First-principles data

Formula & Space group & Method & Result \\
\hline
ordered SnSe0.5S0.5 & P21/m, No. 11 & r²SCAN+rVV10 shifted to the HSE06 gap & long-wavelength limit of the optical refractive index n_∞ 3.69; high-frequency dielectric constant 13.6; index of refraction at 589 nm 4.89; long-wavelength birefringence 0.184; birefringence Δn at 589 nm 0.638; absorption threshold for vertical transitions at α = 1 μm⁻¹ 1.49 eV \\
BiSbBr6 & C2, No. 5 & r²SCAN+rVV10 shifted to the HSE06 gap & long-wavelength limit of the optical refractive index n_∞ 2.34; high-frequency dielectric constant 5.49; index of refraction at 589 nm 2.52; long-wavelength birefringence 0.050; birefringence Δn at 589 nm 0.063; Abbe's number 9.5 \\
TlTcH2Br8 & C2/m & r²SCAN+rVV10 shifted to the HSE06 gap & long-wavelength limit of the optical refractive index n_∞ 2.99; high-frequency dielectric constant 8.92; index of refraction at 589 nm 2.10; long-wavelength birefringence 1.963; birefringence Δn at 589 nm 1.422; absorption threshold for vertical transitions at α = 1 μm⁻¹ 1.05 eV \\
BaBe2(BO3)2 & Fddd & r²SCAN shifted to the HSE06 gap & long-wavelength limit of the optical refractive index n_∞ 1.66; high-frequency dielectric constant 2.75; index of refraction at 589 nm 1.67; long-wavelength birefringence 0.050; birefringence Δn at 589 nm 0.052; Abbe's number 75 \\
Y2PoS2 & P-3m1 & r²SCAN shifted to the HSE06 gap + SOC & long-wavelength limit of the optical refractive index n_∞ 2.76; high-frequency dielectric constant 7.62; index of refraction at 589 nm 3.17; long-wavelength birefringence 0.017; birefringence Δn at 589 nm 0.144; absorption threshold for vertical transitions at α = 1 μm⁻¹ 2.21 eV \\
RbInCrCl6 & C2, No. 5 & r²SCAN+U+rVV10 shifted to the HSE06 gap & long-wavelength limit of the optical refractive index n_∞ 1.68; high-frequency dielectric constant 2.83; index of refraction at 589 nm 1.71; long-wavelength birefringence 0.040; birefringence Δn at 589 nm 0.044; Abbe's number 37 \\
Rb2SbOF5 & I4mm, No. 107 & r²SCAN shifted to the HSE06 gap & long-wavelength limit of the optical refractive index n_∞ 1.47; high-frequency dielectric constant 2.15; index of refraction at 589 nm 1.48; long-wavelength birefringence 0.038; birefringence Δn at 589 nm 0.041; Abbe's number 66 \\
Ca3PuN4 & P2/c, No. 13 & r²SCAN shifted to the HSE06 gap & long-wavelength limit of the optical refractive index n_∞ 2.71; high-frequency dielectric constant 7.33; index of refraction at 589 nm 2.84; long-wavelength birefringence 0.317; birefringence Δn at 589 nm 1.289; absorption threshold for vertical transitions at α = 1 μm⁻¹ 1.79 eV \\